Calculations on Sc3PtGa2Al3 (P-62m) with r2SCAN yield a nearest-neighbour Ga–Al distance of 2.59 Å, a nearest-neighbour Pt–Al distance of 2.61 Å and a nearest-neighbour Sc–Pt distance of 2.82 Å.
Calculations on Ti3N2 (No. 70) with r2SCAN yield a calculated density of 5.06 g/cc, a formation energy with respect to competing phases of 3 meV per atom, a cohesive energy (E_coh) of 6.39 eV atom⁻¹ and a D(E_F) of 0.49 per eV per atom.
Calculations on HfGeS3 (No. 62) with r²SCAN+rVV10 and r²SCAN yield a Fröhlich α (electrons) of 1.55, an e⁻ polaron binding energy of 47 meV, an electron-polaron mass m_pol of 1.0 m_0, a Fröhlich α (holes) of 1.57, a hole polaron stabilization energy of 49 meV and a m* (hole polaron) of 1.3 m_0.
With r2SCAN, we obtain for Sr2PdPt (Fm-3m) a calculated energy band gap of 0.00 eV.
With r2SCAN, we obtain for the Cu(i)[0] defect in HgZn2SeTe2 (No. 156) (cell size N_atoms = 36) a largest host-atom relaxation distance of 0.607 Å.
With r²SCAN+rVV10 with HSE06 band edges, we obtain for bixbyite Gd2O3(110) grown on tetragonal BaSrTi2O6(100) [perovskite (110)] (remark: 4f levels left out) a band offset VBM(film) − VBM(substrate) of 0.02 eV and a band offset CBM(film) − CBM(substrate) of 2.11 eV.
With r²SCAN+SOC, we obtain for BaAg2GeSe2S2 (No. 5) (remark: The undoped crystal's own electrons and holes change the coefficient by 10 μV/K or more up to 10¹⁸ per cm³ at 900 K, and the second set's often at heavier doping and lower temperature too. Those values hang on the gap, and on giving electrons and holes the same relaxation time. r2SCAN usually makes a gap too narrow. HSE06 gives these bands a gap of 1.29 eV) a Seebeck coefficient α at 600 K without doping of -64 uV/K and a Seebeck coefficient α at 900 K without doping of -41 uV/K.
With HSE06, we obtain for Fr2Ga3 (No. 139) a calculated minimum vertical gap between the valence and conduction bands of 0.36 eV, a bandgap calculated with spin–orbit coupling (SOC) of 0.19 eV and a calculated E_g^dir (with SOC) of 0.35 eV.
With r2SCAN, we obtain for MgPd2Bi (P4/mmm) a magnitude of C_Q(Pd) of 44.3 MHz, a highest nuclear quadrupole resonance frequency of palladium of 13.3 MHz, a V_zz at the Bi nucleus of -14.4 ×10²¹ V/m², an asymmetry parameter of the electric field gradient at Bi of 0.00, a magnitude of C_Q(Bi) of 147 MHz and a highest nuclear quadrupole resonance frequency of bismuth of 24.4 MHz.
Calculations on D022 NbNi3 with r2SCAN yield a near-Fermi-level density of states (DOS, window half-width ≈ 0.2 eV) of 0.390 states/eV per atom and a Fermi-surface average of v_F of 4.265 10⁵ m/s.
With HSE06, we obtain for AcRhTeO6 (P312) a calculated minimum vertical gap between the valence and conduction bands of 4.08 eV, a bandgap calculated with spin–orbit coupling (SOC) of 3.73 eV and a calculated E_g^dir (with SOC) of 3.97 eV.
Calculations on Bi on S's site in BiCu3S3 (P212121) (site 4a at 0.12 0.55 0.75) with r²SCAN with HSE06 band edges yield a no-phonon line energy for hole trapping by the defect in charge state -1 of 0.87 eV, a relaxation energy for hole capture in charge state -1 of 0.15 eV, an average phonon energy ⟨ħω⟩ for hole trapping at a defect of charge -1 of 11 meV, a classical activation barrier to radiationless hole capture at a centre of charge -1 of 0.88 eV, a vertical emission energy for radiative hole capture by the -1 state of 0.72 eV and a full width at half maximum of the emission band at room temperature for hole capture at charge -1 of 0.21 eV.